W$_{2}$Si (No. 140) by PBEsol → logarithmic mean energy of the phonons that couple 16.3 meV, London penetration depth without defects 45 nm, coherence length without defects 231 nm, spread of the superconducting gap over the Fermi surface 36 %, product of λ and the phonons' mean square energy 240 meV²
cubic TiAl$_{3}$ by r2SCAN → logarithmic mean energy of the phonons that couple 28.7 meV, product of λ and the phonons' mean square energy in r2SCAN 323 meV²
Zr$_{6}$MoBi$_{2}$ (No. 189) by PBEsol → logarithmic mean energy of the phonons that couple 13.0 meV, London penetration depth without defects 99 nm, coherence length without defects 218 nm, spread of the superconducting gap over the Fermi surface 36 %, product of λ and the phonons' mean square energy 122 meV²
SrCd (No. 221) by PBEsol → logarithmic mean energy of the phonons that couple 7.5 meV, product of λ and the phonons' mean square energy 29 meV²
PdAgH (No. 160) by r2SCAN → logarithmic mean energy of the phonons that couple 20.6 meV, London penetration depth without defects in r2SCAN 35 nm, coherence length without defects in r2SCAN 9500 nm, product of λ and the phonons' mean square energy in r2SCAN 1091 meV²
Sc2PbC (P63/mmc) by PBEsol → logarithmic mean energy of the phonons that couple 18.0 meV, product of λ and the phonons' mean square energy 313 meV²
La$_{5}$AcIn$_{2}$ (No. 123) by PBEsol → logarithmic mean energy of the phonons that couple 7.0 meV, London penetration depth without defects 80 nm, coherence length without defects 16 nm, spread of the superconducting gap over the Fermi surface 22 %, product of λ and the phonons' mean square energy 94 meV², depairing current density without defects 102 MA/cm²
PdHgCd$_{2}$ (No. 139) by PBEsol → logarithmic mean energy of the phonons that couple 7.8 meV, product of λ and the phonons' mean square energy 33 meV²
Zr3TiN4 (R-3m) by PBEsol → logarithmic mean energy of the phonons that couple 31.9 meV, London penetration depth without defects 36 nm, coherence length without defects 71 nm, spread of the superconducting gap over the Fermi surface 34 %, product of λ and the phonons' mean square energy 1131 meV²
Pd$_{2}$BiSb (No. 187) by PBEsol → logarithmic mean energy of the phonons that couple 8.2 meV, London penetration depth without defects 35 nm, coherence length without defects 1199 nm, product of λ and the phonons' mean square energy 56 meV²
BaPd$_{2}$P$_{2}$ (No. 123) by PBEsol → logarithmic mean energy of the phonons that couple 14.3 meV, London penetration depth without defects 54 nm, coherence length without defects 7742 nm, product of λ and the phonons' mean square energy 157 meV²
NaRa$_{7}$Pt (No. 107) by PBEsol → logarithmic mean energy of the phonons that couple 3.8 meV, product of λ and the phonons' mean square energy 7 meV²